Simulation summary

Q: What does r2SCAN meta-GGA give for ScRhInAl<sub>4</sub> (space group P4/mmm)?
A: The avg. Bader charge (Sc) is 1.36 e, the avg. Bader charge (Rh) is -4.42 e, the avg. Bader charge (In) is -1.18 e and the avg. Bader charge (Al) is 1.06 e.